Computed values

With r2SCAN+rVV10, we obtain for B2 ErMg(110)/zinc-blende AlSb(110) (remark: this method failed a lab check: work of separation) an ideal work of separation (W_sep) of 1.72 J m⁻².

Calculations on monoclinic CuFrCl₃ in C2/c, #15 with r2SCAN+rVV10 yield a ⟨V_Bader⟩(Fr) of 40.1 Å3, a ⟨V_Bader⟩(Cu) of 10.6 Å3 and a ⟨V_Bader⟩(Cl) of 28.5 Å3.

With r2SCAN+U+rVV10 shifted to the HSE06 gap, we obtain for monoclinic MnBaTlCl₅ in C2/c, #15 a long-wavelength refractive index of 1.72, a clamped-ion dielectric permittivity ε(∞) of 2.96, a 589 nm refractive index of 1.75, an optical anisotropy Δn in the long-wavelength limit of 0.053, a Δn at 589 nm of 0.059 and an Abbe number V_d of 33.

Calculations on monoclinic SnCoLa₂O₆ in P2₁/c, #14 with r2SCAN+U yield a distance to the convex hull of 0.0 meV atom⁻¹, a density ρ of 6.97 g/cm^3 and a DFT+SOC formation energy of -2.792 eV per atom.

Calculations on holes in 2H-GaSb with r2SCAN+SOC (remark: The undoped crystal's own electrons and holes change the coefficient by 10 μV/K or more up to 10¹⁹ per cm³ at 600 K and up to 10¹⁹ at 900 K, and the second set's often at heavier doping and lower temperature too. Those values, of which some even have their sign reversed, hang on the gap, and on giving electrons and holes the same relaxation time. r2SCAN usually makes a gap too narrow. HSE06 gives these bands a gap of 0.50 eV) yield a Seebeck coefficient at 600 K and a carrier concentration of 1e+18 cm⁻³ of -8 μV K⁻¹, a Seebeck coefficient at 600 K and a carrier concentration of 1e+19 cm⁻³ of 232 μV K⁻¹ and a Seebeck coefficient at 600 K and a carrier concentration of 1e+20 cm⁻³ of 120 μV K⁻¹.

With r2SCAN+U, we obtain for rhombohedral MoF₃(01-12) in R-3c, #167 (terminated by half a layer of F, with F and Mo beneath) a surface formation energy of 0.8 J m⁻².

Calculations on holes in monoclinic Ba₂SiSe₄ in P2₁/m, #11 with r2SCAN+SOC yield a highest power factor normalised by the relaxation time at room temperature of 12 ×10¹⁰ W/(m K² s), a highest power factor normalised by the relaxation time at 600 K of 23 ×10¹⁰ W/(m K² s) and a highest power factor normalised by the relaxation time at 900 K of 32 ×10¹⁰ W/(m K² s).

With DFT (r2SCAN), we obtain for orthorhombic Mg₃Rb₄H₁₀ in Cmce, #64 a m*_h,∥c of 1.3 m_0, an effective mass of holes in the a direction of 1.8 m_0 and a hole mass along the b-axis of 25 m_0.

With r2SCAN+rVV10, we obtain for orthorhombic In₂Te₃ in Imm2, #44 (at 300 K) a cubic-to-harmonic force ratio in percent at classical thermal displacements of 21, a 100 × τ_4ph⁻¹/τ_total⁻¹ for heat-carrying modes of 24 and a coherences' conductivity κ_C as a percentage of total lattice thermal conductivity of 3.

With DFT (r2SCAN), we obtain for tetragonal BiPd₁₄Ca in P4/mmm, #123 a resistivity–mean free path product along the worst axis of 15.6 ×10⁻¹⁶ Ω m².

With r2SCAN+U shifted to the HSE06 gap, we obtain for Ni2CrTi3(PO4)6 in R3 a long-wavelength refractive index of 1.89, a clamped-ion dielectric permittivity ε(∞) of 3.58, a 589 nm refractive index of 1.78, an optical anisotropy Δn in the long-wavelength limit of 0.206, a Δn at 589 nm of 0.189 and a photon energy hν at the 1 per micron onset of direct absorption of 1.45 eV.

Calculations on monoclinic SiGeO₄ in C2/c, #15 with DFT (LDA) (remark: doubtful: it includes the strain energy of another functional's geometry) yield a SiO₂–GeO₂ mixing energy (C2/c endmembers as reference) of 16.74 meV atom⁻¹.

Calculations on non-crystalline Fe₅₉Zr₁₇Si₁₅Ta₉ with DFT (r2SCAN) (remark: a learned potential made the glass) yield a density ρ of 8.036 g/cm^3, an average atomic coordination of 12.32, an average distance between bonded atoms of 2.726 angstrom and a ΔE_f of -0.115 eV per atom.

With DFT (r2SCAN), we obtain for hexagonal ZnCaSi in P6₃/mmc, #194 an intrinsic resistivity at 300 K of 80 μΩ-cm.

Calculations on orthorhombic SnO in Pca2₁, #29 with hybrid DFT (HSE06) yield a calculated E_g (direct) of 2.77 eV. Measurements on SnO (P4/nmm) find a smallest direct gap of 2.27 eV.

Calculations on orthorhombic Ag₃Ca₂F₇ in Cmc2₁, #36 with DFT (r2SCAN) yield an electron effective mass m_e* along the c direction of 0.60 m_0, an electron effective mass along the b axis of 0.68 m_0 and a m_e* along a of 0.93 m_0.

With DFT (r2SCAN), we obtain for NaH2PO4·H2O in Pna21 an α_e of 3.02, an electron polaron binding energy of 211 meV, a polaron mass for electrons of 1.0 m_0 and an average longitudinal optical (LO) phonon energy of 67 meV.

Calculations on LiRhF5 in C2/c with DFT (r2SCAN) yield a total magnetic moment per atom of 0.0 μB/atom.

Calculations on HfVBr6 in P-31m with PET-OMat-S+D3(BJ) (machine-learned potential) yield a C44 of 3.18 GPa and a Poisson's ratio (Voigt–Reuss–Hill average) of 0.277.

Calculations on triclinic NiSb₂F₁₂(011) in P-1, #2 (F-terminated, with F and F beneath, from the bulk band edges) with r2SCAN+U+rVV10 yield a surface EA of 6.0 eV.

Calculations on orthorhombic In₂ScY in Pmmm, #47 with DFT (r2SCAN) yield a mean local plus induced spin moment per Y atom of 0.41 μB and a mean local plus induced spin moment per Sc atom of 0.40 μB.

Calculations on a random alloy of V0.75Ti0.25O2 in Pnma with hybrid DFT (HSE06) yield a calculated bandgap energy of 2.5 eV.

With DFT (r2SCAN), we obtain for orthorhombic Ni₄PbTl₃O₁₄ in Pmma, #51 a density ρ of 9.01 g/cm^3, a ΔE vs. competing phases of 19 meV atom⁻¹, a cohesive energy E_c of 3.94 eV per atom and an electronic DOS g(E_F) of 0.16 per eV per atom.

With hybrid DFT (HSE06), we obtain for a Li substitutional on Sr (Li_Sr) in triclinic Ga₄Sr₃O₉ in P-1, #2 (site 2i at 0.06 0.05 0.19) a 300 K emission peak width (FWHM) for capture of a CBM electron by the 0 charge state of 0.69 eV.

Calculations on electron carriers in orthorhombic WZnCa₂N₄ in Pmn2₁, #31 with HSE06+SOC yield a Seebeck coefficient at room temperature and a carrier concentration of 1e+18 cm⁻³ of -610 μV K⁻¹, a Seebeck coefficient at room temperature and a carrier concentration of 1e+19 cm⁻³ of -412 μV K⁻¹, a Seebeck coefficient at room temperature and a carrier concentration of 1e+20 cm⁻³ of -215 μV K⁻¹ and a Seebeck coefficient at room temperature and a carrier concentration of 1e+21 cm⁻³ of -48 μV K⁻¹.

Calculations on hexagonal Ga₂InCu₂ in P6₃/mmc, #194 with DFT (r2SCAN) yield a 450 nm reflectance of 79 %, a 550 nm reflectance of 78 %, a 633 nm reflectance of 74 % and a 650 nm reflectance of 73 %.

Calculations on electrons in BiWSbO6 in C2 with HSE06+SOC yield a highest power factor normalised by the relaxation time at room temperature of 6.8 ×10¹⁰ W/(m K² s), a highest power factor normalised by the relaxation time at 600 K of 13 ×10¹⁰ W/(m K² s) and a highest power factor normalised by the relaxation time at 900 K of 20 ×10¹⁰ W/(m K² s).

With r2SCAN+rVV10 with HSE06 band edges, we obtain for rutile RuO₂(110)/trigonal Ge₂Sb₂Te₅(0001) (remark: this method failed a lab check: a barrier's change between two metals on one substrate) an electron Schottky barrier of 0.36 eV and a hole Schottky barrier of -0.02 eV.

Calculations on monoclinic Ni₂La₂O₅ in C2/c, #15 with r2SCAN+U yield a G-modulus of 41 GPa and a Young's modulus of 111 GPa.

With PBEsol+DMFT, we obtain for L12 Fe₃Ge(311) (5.4 Å film) a largest persistent d-electron local moment in the paramagnet of 2.320 μB and a maximum instantaneous local moment of a d shell of 2.612 μB.

With r2SCAN shifted to the HSE06 gap, we obtain for orthorhombic GaZnF₅ in Immm, #71 a long-wavelength refractive index of 1.45, a clamped-ion dielectric permittivity ε(∞) of 2.10, a 589 nm refractive index of 1.46, an optical anisotropy Δn in the long-wavelength limit of 0.014, a Δn at 589 nm of 0.015 and an Abbe number V_d of 91.

With DFT (r2SCAN), we obtain for rhombohedral Ga₄BP₄Sb in R3m, #160 (at 9 GPa) a ΔV/V_0 of -8.732 %.